DFT results

With r2SCAN+rVV10, we obtain for SnTe<sub>2</sub> (P-3m1, No. 164) a bulk resistivity times mean free path along the axis where the product is largest of 58.6 ×10⁻¹⁶ Ω m².
Calculations on silver antimonate/KSb<sub>0.5</sub>Nb<sub>0.5</sub>O<sub>3</sub>, coherently strained to (001)-oriented SrTiO<sub>3</sub> with a dielectric-dependent hybrid+SOC (remark: this method failed a lab check: barrier for electrons) yield a conduction band step from AgSbO3 to KSb0.5Nb0.5O3 of 2.768 eV.
Calculations on a neutral C vacancy (next to 5 Ti and 1 V) in Ti5VC3N3 (Pm) (24-atom cell) with r2SCAN meta-GGA yield a mean radial displacement of the defect's first coordination shell (positive outward) of 0.110 angstrom and a maximum host-atom displacement of 0.234 angstrom.
With r2SCAN+U, we obtain for YAg<sub>2</sub>CuF<sub>8</sub> (P-1, No. 2) a nearest-neighbour Cu–F distance of 1.87 angstrom, a nearest-neighbour Y–F distance of 2.21 angstrom and a nearest-neighbour Ag–F distance of 2.23 angstrom.
Calculations on CsCu<sub>3</sub>O<sub>2</sub> (P-3m1, No. 164) with r2SCAN shifted to the HSE06 gap yield an ordinary index n<sub>o</sub> at 589 nm (E ⊥ c) of 2.30 and a refractive index along the c axis at 589 nm of 1.87.
Calculations on WRh5 (Amm2) with r2SCAN meta-GGA yield a Fermi-level DOS including spin-orbit effects of 0.95 per eV per atom and a cohesive energy per atom with spin-orbit coupling (SOC) of 5.78 eV per atom.
Calculations on YScInGa (F-43m, No. 216) with r2SCAN meta-GGA yield a reflectance at a wavelength of 450 nm of 57 %, a reflectance at a wavelength of 550 nm of 59 %, a reflectance at a wavelength of 633 nm of 58 % and a reflectance at a wavelength of 650 nm of 58 %.
Calculations on indium(101)/1L-α-In<sub>2</sub>Se<sub>3</sub> (tetrahedral indium down) with r2SCAN+rVV10 yield a work of adhesion W<sub>adh</sub> for rigid separation of 0.333 J m-2, an interfacial spacing of 3.29 angstrom, a contact work function of 3.96 eV and a change in vacuum level upon adsorption of the 2D material of 1.56 eV.
Calculations on Cs<sub>4</sub>Au<sub>3</sub>As (Pmm2, No. 25) with r2SCAN meta-GGA yield a theoretical band gap with SOC of 0.00 eV.
With PET-MAD-S 1.6 (machine-learned potential), we obtain for Li2TlPO4 (I-42m) (-0.5% uniaxial strain along [100]) a frequency of the lowest Γ-point optical mode (negative values denote imaginary frequencies) of 46.39 1/cm.
Calculations on gallium nitride/In<sub>0.0625</sub>Al<sub>0.0625</sub>Ga<sub>0.875</sub>N, coherently strained to (0001)-oriented GaN with HSE06+SOC yield a conduction band step from GaN to In<sub>0.0625</sub>Al<sub>0.0625</sub>Ga<sub>0.875</sub>N of -0.099 eV, a theoretical band gap of GaN of 3.223 eV and a theoretical band gap of In<sub>0.0625</sub>Al<sub>0.0625</sub>Ga<sub>0.875</sub>N of 3.071 eV.
Calculations on Na<sub>2</sub>CoGeO<sub>4</sub> (Pmn2<sub>1</sub>, No. 31) (temp. 300 K) with r2SCAN+U yield a median speed of heat-carrying phonons along the lowest-κ direction of 2.2 km/s and a κ-weighted median phonon lifetime for transport along the least conductive direction of 19 ps.
With GGA-PBEsol, we obtain for TiMn<sub>2</sub>Fe<sub>5</sub> (I4/mmm, No. 139) (under 10 GPa) (remark: doubtful) an average volume per atom of 10.4 A^3/atom.
With r2SCAN with HSE06 band edges, we obtain for La on the Ca site in CaTa<sub>2</sub>O(P<sub>4</sub>O<sub>13</sub>)(P<sub>2</sub>O<sub>7</sub>) (C2/m, No. 12) (remark: further charges may be stable) a PL FWHM (300 K, hole capture, initial charge 0) of 0.77 eV.
With full matrix elements in PBEsol, on HSE06's bands, we obtain for HfSnS<sub>3</sub> (Pnma, No. 62) a hole mobility calculated with full matrix elements of 44 cm²/(V s).
Calculations on Mg<sub>2</sub>La<sub>2</sub>Sb<sub>2</sub>O (I4/mmm, No. 139) with r2SCAN meta-GGA yield a ΔE<sub>f</sub> of -1.53 eV per atom.